Compound  Space group  Theory  Remark  Result
CsF6K2Ni  P-1, #2  PBE+U  another spin order may be lower  net moment 1.0 μB/formula unit
GdNpO4  P4/mmm, #123  DFT-r2SCAN  the magnetic order is undecided  magnetic moment 9.0 μB per formula unit